First-principles data

| Compound | Space group | System | Theory | Remark | Substitution energy [eV] |
|---|---|---|---|---|---|
| orthorhombic Na2PdS2 | Cmc2_1 | Pb substituting for Na (Pb_Na) (7-fold site), 1-in-12 replacement | PET-OMat-S+D3(BJ) (machine-learned potential) | - | 1.56 |
| rhombohedral Cu2Cr3TaS8 | R-3m | Ni substituting for Cr (Ni_Cr), 1-in-6 replacement | DFT (r2SCAN) | not the ground state | 2.02 |